[DFT (r2SCAN)] strontium scandium chloride SrScCl5 in P212121: volume of the conventional unit cell (Z = 4) = 750.7 Å³, volume per atom = 26.81 Å³
[CHGNet 0.3.0+D3(BJ) (machine-learned potential)] Ga2O3 (gallium(III) oxide) in R-3: volume of the conventional unit cell (hexagonal axes) = 310.4 Å³, number of formula units Z = 6
[optB86b-vdW] TlF-I in P4/nmm: volume of the conventional unit cell = 85.60 Å³, number of atoms in the cell = 4, volume per atom = 21.40 Å³
[PET-OMat-S (machine-learned potential)] Cr-Mn-Pd compound CrMn2Pd in Fm-3m: volume of the conventional unit cell = 229.1 Å³, number of formula units Z = 4, volume per atom = 14.32 Å³
[DFT (r2SCAN)] Sc3Sn4B in I-4m2: volume of the conventional unit cell = 366.4 Å³, number of formula units Z = 2, volume per atom = 22.90 Å³
[DFT (r2SCAN)] Sr-Pd-Hg compound Sr2Pd3Hg in R-3m: volume of the conventional unit cell (hexagonal axes, 18 atoms) = 388.4 Å³
[r2SCAN+rVV10] Rh3TlSnS2 in R-3m: volume of the conventional unit cell (hexagonal axes, 21 atoms) = 376.5 Å³
[DFT (PBEsol)] indium gallium sulfide InGaS2 in I4/mcm: volume of the conventional unit cell = 355.1 Å³, number of formula units Z = 4
[MACE-MPA-0 (machine-learned potential)] Ta-Nb-Au compound Ta2Nb3Au in Cmmm: volume of the conventional unit cell (Z = 2) = 217.3 Å³
[r2SCAN+rVV10] Nb3 S3 Te1 in P63/m: volume of the conventional unit cell (14 atoms) = 310.1 Å³
[hybrid DFT (HSE06)] Al4 As2 Ga1 P3 in R3m: volume of the conventional unit cell (hexagonal axes) = 643.6 Å³, number of formula units Z = 3
[DFT (PBEsol)] Ba-Au-Ga compound BaAuGa in Pnma: volume of the conventional unit cell = 296.9 Å³, number of formula units Z = 4
[PET-MAD-S 1.6 (machine-learned potential)] potassium sodium lithium telluride K2NaLiTe2 in P-4m2: volume of the conventional unit cell = 193.8 Å³, number of formula units Z = 1
[r2SCAN+rVV10] lanthanum bismuth palladium sulfide LaBiPdS5 in Pc: volume of the conventional unit cell (Z = 2) = 350.9 Å³
[DFT (PBEsol)] manganese silicide Mn5Si in R32: volume of the conventional unit cell (hexagonal axes) = 189.3 Å³, number of formula units Z = 3
[MACE-MPA-0 (machine-learned potential)] lanthanum bismuth aluminum oxide LaBiAl2O6 in P4/nbm: volume of the conventional unit cell (20 atoms) = 223.6 Å³
[optPBE-vdW] strontium iridium gallium nitride Sr2IrGaN in P4/mmm: volume of the conventional unit cell (5 atoms) = 114.3 Å³, volume per atom = 22.86 Å³
[DFT (PBEsol)] Sr4AsBr5 in C2/m: volume of the conventional unit cell (20 atoms) = 707.9 Å³
[DFT (r2SCAN)] neodymium nickel antimonide NdNiSb2 in P4/nmm: volume of the conventional unit cell = 188.9 Å³, number of atoms in the cell = 8
[r2SCANh] Li5GaO4 in P-42m: volume of the conventional unit cell (Z = 1) = 89.70 Å³
[DFT (r2SCAN)] lanthanum platinum silver silicide La2Pt4AgSi3 in P-4m2: volume of the conventional unit cell (Z = 1) = 189.9 Å³
[PET-OMAD-S (machine-learned potential)] AgCu4As3S4 in Pm: volume of the conventional unit cell = 226.9 Å³, number of formula units Z = 1, volume per atom = 18.91 Å³
[DFT (r2SCAN)] Cd7 S3 Se1 Te3 in R3m: volume of the conventional unit cell (hexagonal axes) = 1255 Å³, number of atoms in the cell = 42
[DFT (r2SCAN)] barium strontium hydride Ba2SrH6 in P-62m: volume of the conventional unit cell (Z = 1) = 152.2 Å³, volume per atom = 16.91 Å³